Simulation summary

Compound; Space group; System; expt.; Theory; Remark; Result
α-aluminium trifluoride; -; -; band gap 11.0 eV (approximate value); DD-PBE0; -; computed E_gap 14.52 eV
CaMg₂Si₂; I4/mmm, no. 139; -; -; r2SCAN meta-GGA; -; "real dielectric function ε1(633 nm) 11; optical dielectric constant (imaginary part, 633 nm) 22"
Ga₂P₄Sr₃; C2/c, no. 15; -; -; r²SCAN+D3(BJ); -; average electron effective mass 0.40 m₀
CrAsS4; C2/m; -; -; rVV10; -; average volume per atom 21.3 A^3/atom
CoO₆RhSr₃; C2/c, no. 15; -; -; r²SCAN+U; -; "average Bader volume of Sr 15.8 Å³; average Bader volume of Co 10.9 Å³; average Bader volume of Rh 10.4 Å³; average Bader volume of O 13.1 Å³"
NaNpS₂; R-3m, no. 166; -; -; r2SCAN meta-GGA; -; "cohesive energy (E_coh) 4.76 eV/atom; density ρ 5.57 g cm⁻³"
amorphous Zn₀.₅₅Ga₀.₂₈Zr₀.₁₇O₁.₃₁; -; -; -; r²SCAN+rVV10; a learned potential made the glass; "density ρ 5.430 g cm⁻³; modulus of elasticity 97.470 GPa; mean coordination of the cations 4.597; average bond length 1.986 Å; E_form -2.141 eV/atom"
YbFe₄Cm₃O₁₂; Pm, no. 6; -; -; r²SCAN+U; -; "per-atom curium 6d orbital population (occupied states) 1.2; center of gravity of occupied Cm 6d states relative to the valence band edge Ev -3.30 eV; per-atom curium 5f orbital population (occupied states) 7.1; center of gravity of occupied Cm 5f states relative to the valence band edge Ev -0.82 eV; number of electrons in occupied 2p states per O atom 5.0; centre of gravity of the occupied O 2p states with respect to the top of the valence band -2.70 eV"
rock-salt BaSe; Fm-3m; at 300 K; -; r²SCAN+rVV10; -; "third-order force as a percentage of the second-order force for classical thermal displacements 19; four-phonon percentage of the total scattering rate of heat-carrying phonons 18; percentage contribution of tunneling to thermal conductivity 0.00"
BiSe₂ (bismuth diselenide); C2/m, no. 12; (001) slab; -; HSE06, as a correction to r²SCAN+rVV10; -; "E_vac − E_VBM (HSE06) 5.09 eV; electron affinity χ of the lowest-energy surface calculated with HSE06 3.93 eV"
Pt₃Y₂; C2/m, no. 12; -; -; r2SCAN meta-GGA; -; "elastic stiffness constant C11 163 GPa; elastic stiffness constant C12 113 GPa; elastic stiffness constant C13 83.4 GPa; elastic stiffness constant C22 195 GPa; elastic stiffness constant C23 118 GPa; elastic stiffness constant C33 218 GPa"
LaPd₅Sb₂; Immm, no. 71; -; -; r2SCAN meta-GGA; -; "La 5d projected DOS at the Fermi level (states/eV per La atom) 0.64; La 4f projected DOS at the Fermi level (states/eV per La atom) 0.098; Pd 4d projected DOS at the Fermi level (states/eV per Pd atom) 0.39; Sb 5s projected DOS at the Fermi level (states/eV per Sb atom) 0.050; Sb 5p projected DOS at the Fermi level (states/eV per Sb atom) 0.62"
Fe (100)/ZnGa₂Se₄ (100) Schottky contact; -; -; -; r²SCAN+rVV10 with HSE06 band edges; this method failed a lab check: a barrier's change between two metals on one substrate; "n-SBH 1.33 eV; p-SBH 1.10 eV"
Na2Cu4S3; C2/m; -; -; r²SCAN + spin-orbit coupling; The undoped crystal's own electrons and holes change the coefficient by 10 μV/K or more up to 10¹⁹ per cm³ at 300 K, up to 10²⁰ at 600 K and up to 10²⁰ at 900 K, and the second set's often at heavier doping and lower temperature too. Those values hang on the gap, and on giving electrons and holes the same relaxation time. r2SCAN usually makes a gap too narrow. HSE06 gives these bands a gap of 0.78 eV; "largest principal value of the undoped σ/τ tensor at room temperature 0.24 ×10¹⁸ per Ω m s; largest principal value of the undoped σ/τ tensor at 600 K 2.1 ×10¹⁸ per Ω m s; largest principal value of the undoped σ/τ tensor at 900 K 5.8 ×10¹⁸ per Ω m s; undoped electrical conductivity normalised by relaxation time τ (second principal axis, 300 K) 0.12 ×10¹⁸ per Ω m s; undoped electrical conductivity normalised by relaxation time τ (second principal axis, 600 K) 1.1 ×10¹⁸ per Ω m s; undoped electrical conductivity normalised by relaxation time τ (second principal axis, 900 K) 3.0 ×10¹⁸ per Ω m s"
Zn9Ga2Al; P4/mmm; -; -; r2SCAN meta-GGA; -; "interband ε2 at 0.5 eV 101; interband ε2 at 0.75 eV 53; interband ε2 at 1 eV 20; interband ε2 at 1.25 eV 10; interband ε2 at 1.5 eV 6.5; interband ε2 at 2 eV 10"
Cu2Zn3Ga; C2/m; -; -; r2SCAN meta-GGA; -; "wavelength of the reflectance dip 670 nm; reflectance R(λ_dip) 62 %"